DFT results

With DFT-PBEsol, we obtain for ordered In₀.₂₅Al₀.₇₅P₀.₅As₀.₅ [P4̄m2] (-1% uniaxial strain along [110]) an energy relative to the unstrained cell of 0.503 meV/atom and a uniaxial stress, positive in tension of -0.690 GPa.

With PET-OMat-S (machine-learned potential), we obtain for Zr₂CoGe [P2₁/m] (+1% biaxial strain in the (010) plane, other dimensions held) an energy relative to the unstrained cell of 3.060 meV/atom and a mean in-plane stress, positive in tension of 2.631 GPa.

Calculations on CoNiCuAl₃ [P3m1] (+1.6% biaxial strain in the (11-20) plane, other dimensions held) with SevenNet-0 (machine-learned potential) yield an energy relative to the unstrained cell of 6.135 meV/atom and a mean in-plane stress, positive in tension of 4.756 GPa.

Calculations on HfThCl8 [I-4m2] (+1% biaxial strain in the (110) plane) with DFT-PBEsol yield an energy relative to the unstrained cell of 0.790 meV/atom and a mean in-plane stress, positive in tension of 0.510 GPa.